First-principles data

crystal, symmetry, case, theory, remark, result
Ag2CdSiTe2Se2, "C2, monoclinic", tellurium vacancy, r2SCAN+rVV10 with HSE06 band edges, -, no-phonon line energy for electron trapping by the defect in charge state +2 0.70 eV; E_rel (e⁻ capture at q = +2) 0.42 eV; mean energy of the phonons coupled to electron capture by a center of charge +2 21 meV; lower bound on the Huang–Rhys factor S for electron capture in charge state +2 19.4; classical barrier for nonradiative electron capture in the +2 charge state 0.05 eV
HfGeO4, I41/a, N on O's site, HSE06, further charges may be stable, no-phonon line energy for electron trapping by the defect in charge state 0 3.92 eV; E_rel (e⁻ capture at q = 0) 1.47 eV; mean energy of the phonons coupled to electron capture by a center of charge 0 53 meV; lower bound on the Huang–Rhys factor S for electron capture in charge state 0 27.6; classical barrier for nonradiative electron capture in the 0 charge state 1.02 eV; photoluminescence peak energy for radiative recombination of a conduction-band electron with the defect in charge state 0 2.45 eV
TeSe, "P1, triclinic", "fluorine substitutional on selenium, site 1a: 0.5 0.23 0.68", r2SCAN+rVV10 with HSE06 band edges, -, "ZPL position for hole capture by a center of charge -1 0.53 eV; relaxation energy E_rel (hole capture, initial charge -1) 0.16 eV; mean phonon energy ħω for hole capture at q = -1 14 meV; lower bound on the electron–phonon coupling strength (Huang–Rhys S) for hole capture at defect charge -1 11.6; crossing-point barrier for nonradiative multiphonon hole capture by the center in charge state -1 0.22 eV; luminescence peak if a centre of charge -1 captures a hole radiatively 0.37 eV"
tin(IV) sulfite (Sn(SO3)2), "P21/c, monoclinic", "chlorine substitutional on oxygen, at (0.09, 0.08, 0.75) on a 4e lattice site", r2SCAN with HSE06 band edges, -, no-phonon line energy for electron trapping by the defect in charge state +1 2.26 eV; E_rel (e⁻ capture at q = +1) 1.87 eV; mean energy of the phonons coupled to electron capture by a center of charge +1 43 meV; lower bound on the Huang–Rhys factor S for electron capture in charge state +1 43.3; classical barrier for nonradiative electron capture in the +1 charge state 0.02 eV
wolframite-type magnesium tungstate, -, "fluorine substitutional on oxygen, 4g site at (0.28, 0.39, 0.06)", r2SCAN with HSE06 band edges, further charges may be stable, "ZPL position for hole capture by a center of charge 0 3.64 eV; relaxation energy E_rel (hole capture, initial charge 0) 0.94 eV; mean phonon energy ħω for hole capture at q = 0 84 meV; lower bound on the electron–phonon coupling strength (Huang–Rhys S) for hole capture at defect charge 0 11.3; crossing-point barrier for nonradiative multiphonon hole capture by the center in charge state 0 1.92 eV; luminescence peak if a centre of charge 0 captures a hole radiatively 2.69 eV"
MgHgSi2P4, "I-4, tetragonal", "silicon vacancy, crystallographic site 2d, (x, y, z) = (0, 0.5, 0.75)", r2SCAN with HSE06 band edges, further charges may be stable, no-phonon line energy for electron trapping by the defect in charge state +2 1.34 eV; E_rel (e⁻ capture at q = +2) 0.44 eV; mean energy of the phonons coupled to electron capture by a center of charge +2 23 meV; lower bound on the Huang–Rhys factor S for electron capture in charge state +2 18.9; classical barrier for nonradiative electron capture in the +2 charge state 0.46 eV; photoluminescence peak energy for radiative recombination of a conduction-band electron with the defect in charge state +2 0.90 eV
Sr5Ga6O14, "P21/c, monoclinic", oxygen self-interstitial, r2SCAN with HSE06 band edges, -, ZPL position for hole capture by a center of charge -2 2.40 eV
Sr2ScSbO6, "P21/c, monoclinic", lithium substitutional on strontium, r2SCAN with HSE06 band edges, -, no-phonon line energy for electron trapping by the defect in charge state 0 4.80 eV; E_rel (e⁻ capture at q = 0) 1.11 eV; mean energy of the phonons coupled to electron capture by a center of charge 0 57 meV; lower bound on the Huang–Rhys factor S for electron capture in charge state 0 19.5; classical barrier for nonradiative electron capture in the 0 charge state 3.09 eV; photoluminescence peak energy for radiative recombination of a conduction-band electron with the defect in charge state 0 3.69 eV